DFT results

r2SCAN + SOC predicts that mobile holes (h⁺) in HfS3 (space group Cmcm) (remark: The undoped crystal's own electrons and holes change the coefficient by 10 μV/K or more up to 10¹⁸ per cm³ at 900 K, and the second set's often at heavier doping and lower temperature too. Those values hang on the gap, and on giving electrons and holes the same relaxation time. r2SCAN usually makes a gap too narrow. HSE06 gives these bands a gap of 1.79 eV) has a thermoelectric power at 900 K and a carrier density of 1e+18 cm⁻³ of 717 μV K⁻¹, a thermoelectric power at 900 K and a carrier density of 1e+19 cm⁻³ of 544 μV K⁻¹, a thermoelectric power at 900 K and a carrier density of 1e+20 cm⁻³ of 351 μV K⁻¹ and a thermoelectric power at 900 K and a carrier density of 1e+21 cm⁻³ of 180 μV K⁻¹.
HSE06 + SOC predicts that holes in BaCa(CO3)2 (space group P21/m) has a thermoelectric power at 900 K and a carrier density of 1e+18 cm⁻³ of 770 μV K⁻¹, a thermoelectric power at 900 K and a carrier density of 1e+19 cm⁻³ of 572 μV K⁻¹, a thermoelectric power at 900 K and a carrier density of 1e+20 cm⁻³ of 374 μV K⁻¹ and a thermoelectric power at 900 K and a carrier density of 1e+21 cm⁻³ of 183 μV K⁻¹.
r2SCAN + SOC predicts that mobile holes (h⁺) in RbLiCrO4 (space group P31c) has a thermoelectric power at 900 K and a carrier density of 1e+18 cm⁻³ of 852 μV K⁻¹, a thermoelectric power at 900 K and a carrier density of 1e+19 cm⁻³ of 654 μV K⁻¹, a thermoelectric power at 900 K and a carrier density of 1e+20 cm⁻³ of 455 μV K⁻¹ and a thermoelectric power at 900 K and a carrier density of 1e+21 cm⁻³ of 256 μV K⁻¹.
HSE06 + SOC predicts that conduction electrons in SrBiO2Cl (space group Cmcm) has a thermoelectric power at 900 K and a carrier density of 1e+18 cm⁻³ of -728 μV K⁻¹, a thermoelectric power at 900 K and a carrier density of 1e+19 cm⁻³ of -529 μV K⁻¹, a thermoelectric power at 900 K and a carrier density of 1e+20 cm⁻³ of -331 μV K⁻¹ and a thermoelectric power at 900 K and a carrier density of 1e+21 cm⁻³ of -136 μV K⁻¹.
HSE06 + SOC gives mobile holes (h⁺) in Hf2Ru3Sb2 (space group R3m) a thermoelectric power at 900 K and a carrier density of 1e+18 cm⁻³ of 548 μV K⁻¹, a thermoelectric power at 900 K and a carrier density of 1e+19 cm⁻³ of 418 μV K⁻¹, a thermoelectric power at 900 K and a carrier density of 1e+20 cm⁻³ of 230 μV K⁻¹ and a thermoelectric power at 900 K and a carrier density of 1e+21 cm⁻³ of 83 μV K⁻¹.
HSE06 + SOC predicts that mobile holes (h⁺) in NaPdPS4 (space group I4/mcm) has a thermoelectric power at 900 K and a carrier density of 1e+18 cm⁻³ of 695 μV K⁻¹, a thermoelectric power at 900 K and a carrier density of 1e+19 cm⁻³ of 497 μV K⁻¹, a thermoelectric power at 900 K and a carrier density of 1e+20 cm⁻³ of 303 μV K⁻¹ and a thermoelectric power at 900 K and a carrier density of 1e+21 cm⁻³ of 133 μV K⁻¹.
HSE06 + SOC gives mobile holes (h⁺) in NaCl-type RbH a thermoelectric power at 900 K and a carrier density of 1e+18 cm⁻³ of 789 μV K⁻¹, a thermoelectric power at 900 K and a carrier density of 1e+19 cm⁻³ of 591 μV K⁻¹, a thermoelectric power at 900 K and a carrier density of 1e+20 cm⁻³ of 394 μV K⁻¹ and a thermoelectric power at 900 K and a carrier density of 1e+21 cm⁻³ of 206 μV K⁻¹.
r2SCAN + SOC gives holes in Sr2BiScO6 (space group P21/c) a thermoelectric power at 900 K and a carrier density of 1e+18 cm⁻³ of 901 μV K⁻¹, a thermoelectric power at 900 K and a carrier density of 1e+19 cm⁻³ of 703 μV K⁻¹, a thermoelectric power at 900 K and a carrier density of 1e+20 cm⁻³ of 505 μV K⁻¹ and a thermoelectric power at 900 K and a carrier density of 1e+21 cm⁻³ of 308 μV K⁻¹.
r2SCAN + SOC gives mobile holes (h⁺) in Ba3ZrSn2O9 (space group P-3m1) a thermoelectric power at 900 K and a carrier density of 1e+18 cm⁻³ of 835 μV K⁻¹, a thermoelectric power at 900 K and a carrier density of 1e+19 cm⁻³ of 637 μV K⁻¹, a thermoelectric power at 900 K and a carrier density of 1e+20 cm⁻³ of 439 μV K⁻¹ and a thermoelectric power at 900 K and a carrier density of 1e+21 cm⁻³ of 240 μV K⁻¹.
HSE06 + SOC gives holes in Ba3Sb2O (space group Pbam) a thermoelectric power at 900 K and a carrier density of 1e+18 cm⁻³ of 162 μV K⁻¹, a thermoelectric power at 900 K and a carrier density of 1e+19 cm⁻³ of 470 μV K⁻¹, a thermoelectric power at 900 K and a carrier density of 1e+20 cm⁻³ of 293 μV K⁻¹ and a thermoelectric power at 900 K and a carrier density of 1e+21 cm⁻³ of 115 μV K⁻¹.
HSE06 + SOC gives mobile holes (h⁺) in Li6O(PO4)Cl (space group F-43m) (remark: The holes are so heavy that they may hop rather than move in bands, which the calculation assumes) a thermoelectric power at 900 K and a carrier density of 1e+18 cm⁻³ of 971 μV K⁻¹, a thermoelectric power at 900 K and a carrier density of 1e+19 cm⁻³ of 773 μV K⁻¹, a thermoelectric power at 900 K and a carrier density of 1e+20 cm⁻³ of 574 μV K⁻¹ and a thermoelectric power at 900 K and a carrier density of 1e+21 cm⁻³ of 377 μV K⁻¹.
HSE06 + SOC gives conduction electrons in NaZnP (space group P4/nmm) a thermoelectric power at 900 K and a carrier density of 1e+18 cm⁻³ of -576 μV K⁻¹, a thermoelectric power at 900 K and a carrier density of 1e+19 cm⁻³ of -380 μV K⁻¹, a thermoelectric power at 900 K and a carrier density of 1e+20 cm⁻³ of -204 μV K⁻¹ and a thermoelectric power at 900 K and a carrier density of 1e+21 cm⁻³ of -124 μV K⁻¹.
r2SCAN + SOC gives conduction electrons in Ga4GeSb2Se (space group I-42m) (remark: The undoped crystal's own electrons and holes change the coefficient by 10 μV/K or more up to 10¹⁸ per cm³ at 600 K and up to 10¹⁹ at 900 K, and the second set's often at heavier doping and lower temperature too. Those values hang on the gap, and on giving electrons and holes the same relaxation time. r2SCAN usually makes a gap too narrow. HSE06 gives these bands a gap of 0.58 eV) a thermoelectric power at 900 K and a carrier density of 1e+18 cm⁻³ of -141 μV K⁻¹, a thermoelectric power at 900 K and a carrier density of 1e+19 cm⁻³ of -212 μV K⁻¹ and a thermoelectric power at 900 K and a carrier density of 1e+20 cm⁻³ of -129 μV K⁻¹.
r2SCAN + SOC gives mobile holes (h⁺) in Sn2GeF6 (space group P-1) a thermoelectric power at 900 K and a carrier density of 1e+18 cm⁻³ of 744 μV K⁻¹, a thermoelectric power at 900 K and a carrier density of 1e+19 cm⁻³ of 545 μV K⁻¹, a thermoelectric power at 900 K and a carrier density of 1e+20 cm⁻³ of 347 μV K⁻¹ and a thermoelectric power at 900 K and a carrier density of 1e+21 cm⁻³ of 148 μV K⁻¹.
r2SCAN + SOC predicts that mobile holes (h⁺) in C6H3CsN2O6 (space group P-1) (remark: The holes are so heavy that they may hop rather than move in bands, which the calculation assumes) has a thermoelectric power at 900 K and a carrier density of 1e+18 cm⁻³ of 743 μV K⁻¹, a thermoelectric power at 900 K and a carrier density of 1e+19 cm⁻³ of 550 μV K⁻¹, a thermoelectric power at 900 K and a carrier density of 1e+20 cm⁻³ of 351 μV K⁻¹ and a thermoelectric power at 900 K and a carrier density of 1e+21 cm⁻³ of 146 μV K⁻¹.
HSE06 + SOC predicts that conduction electrons in K2PtC2 (space group P-3m1) has a thermoelectric power at 900 K and a carrier density of 1e+18 cm⁻³ of -615 μV K⁻¹, a thermoelectric power at 900 K and a carrier density of 1e+19 cm⁻³ of -424 μV K⁻¹, a thermoelectric power at 900 K and a carrier density of 1e+20 cm⁻³ of -233 μV K⁻¹ and a thermoelectric power at 900 K and a carrier density of 1e+21 cm⁻³ of -78 μV K⁻¹.
HSE06 + SOC predicts that electrons in T-YTaO4 (space group I41/a) has a thermoelectric power at 900 K and a carrier density of 1e+18 cm⁻³ of -809 μV K⁻¹, a thermoelectric power at 900 K and a carrier density of 1e+19 cm⁻³ of -611 μV K⁻¹, a thermoelectric power at 900 K and a carrier density of 1e+20 cm⁻³ of -412 μV K⁻¹ and a thermoelectric power at 900 K and a carrier density of 1e+21 cm⁻³ of -214 μV K⁻¹.
r2SCAN + SOC predicts that electrons in La2HfN2Se2 (space group I4/mmm) (remark: The undoped crystal's own electrons and holes change the coefficient by 10 μV/K or more up to 10¹⁸ per cm³ at 900 K, and the second set's often at heavier doping and lower temperature too. Those values hang on the gap, and on giving electrons and holes the same relaxation time. r2SCAN usually makes a gap too narrow. HSE06 gives these bands a gap of 1.59 eV) has a thermoelectric power at 900 K and a carrier density of 1e+18 cm⁻³ of -591 μV K⁻¹, a thermoelectric power at 900 K and a carrier density of 1e+19 cm⁻³ of -409 μV K⁻¹, a thermoelectric power at 900 K and a carrier density of 1e+20 cm⁻³ of -221 μV K⁻¹ and a thermoelectric power at 900 K and a carrier density of 1e+21 cm⁻³ of -103 μV K⁻¹.
HSE06 + SOC predicts that electrons in AgCd2AlS4 (space group I-42m) has a thermoelectric power at 900 K and a carrier density of 1e+18 cm⁻³ of -441 μV K⁻¹, a thermoelectric power at 900 K and a carrier density of 1e+19 cm⁻³ of -248 μV K⁻¹ and a thermoelectric power at 900 K and a carrier density of 1e+20 cm⁻³ of -93 μV K⁻¹.
HSE06 + SOC predicts that mobile holes (h⁺) in HfTiS4 (space group P2/m) has a thermoelectric power at 900 K and a carrier density of 1e+18 cm⁻³ of 599 μV K⁻¹, a thermoelectric power at 900 K and a carrier density of 1e+19 cm⁻³ of 502 μV K⁻¹, a thermoelectric power at 900 K and a carrier density of 1e+20 cm⁻³ of 307 μV K⁻¹ and a thermoelectric power at 900 K and a carrier density of 1e+21 cm⁻³ of 129 μV K⁻¹.
r2SCAN + SOC predicts that conduction electrons in MgCd4Se5 (space group R3m) has a thermoelectric power at 900 K and a carrier density of 1e+18 cm⁻³ of -377 μV K⁻¹, a thermoelectric power at 900 K and a carrier density of 1e+19 cm⁻³ of -192 μV K⁻¹ and a thermoelectric power at 900 K and a carrier density of 1e+20 cm⁻³ of -60 μV K⁻¹.
DFT-HSE06 gives electrons in Sn2WO5 (space group P21/c) a thermoelectric power at 900 K and a carrier density of 1e+18 cm⁻³ of -708 μV K⁻¹, a thermoelectric power at 900 K and a carrier density of 1e+19 cm⁻³ of -510 μV K⁻¹, a thermoelectric power at 900 K and a carrier density of 1e+20 cm⁻³ of -312 μV K⁻¹ and a thermoelectric power at 900 K and a carrier density of 1e+21 cm⁻³ of -124 μV K⁻¹.
r2SCAN + SOC predicts that mobile holes (h⁺) in DyRh3Si2 (space group P6/mmm) (remark: The undoped crystal's own electrons and holes change the coefficient by 10 μV/K or more up to 10²¹ per cm³ at 300 K, up to 10²¹ at 600 K and up to 10²¹ at 900 K, and the second set's often at heavier doping and lower temperature too. Those values, of which some even have their sign reversed, hang on the overlap, and on giving electrons and holes the same relaxation time) has a thermoelectric power at 900 K and a carrier density of 1e+18 cm⁻³ of -6 μV K⁻¹, a thermoelectric power at 900 K and a carrier density of 1e+19 cm⁻³ of -6 μV K⁻¹, a thermoelectric power at 900 K and a carrier density of 1e+20 cm⁻³ of -6 μV K⁻¹ and a thermoelectric power at 900 K and a carrier density of 1e+21 cm⁻³ of -3 μV K⁻¹.
r2SCAN + SOC gives conduction electrons in TaRhSi (space group Pnma) (remark: The undoped crystal's own electrons and holes change the coefficient by 10 μV/K or more up to 10²¹ per cm³ at 300 K, up to 10²¹ at 600 K and up to 10²¹ at 900 K, and the second set's often at heavier doping and lower temperature too. Those values, of which some even have their sign reversed, hang on the overlap, and on giving electrons and holes the same relaxation time. HSE06 gives these bands no gap) a thermoelectric power at 900 K and a carrier density of 1e+18 cm⁻³ of 1 μV K⁻¹, a thermoelectric power at 900 K and a carrier density of 1e+19 cm⁻³ of 1 μV K⁻¹, a thermoelectric power at 900 K and a carrier density of 1e+20 cm⁻³ of 0 μV K⁻¹ and a thermoelectric power at 900 K and a carrier density of 1e+21 cm⁻³ of -16 μV K⁻¹.